DFT results

Calculations on Zn2PCl (P-4m2) with r²SCAN+rVV10 yield a cell volume V (4 atoms) of 85.20 Å³. Calculations on monoclinic MoO2 (P21/c) with MS2 yield a unit-cell volume of 131.2 Å³ and a number of atoms in the cell of 12. With PBEsol, we obtain for InBiS2 (P2/c) a unit cell volume (8 atoms) of 196.9 Å³ and a volume per atom of 24.61 Å³. With r²SCAN+rVV10, we obtain for Zr4S6SeTe (P3m1) a unit cell volume (12 atoms) of 289.9 Å³ and a volume per atom of 24.16 Å³.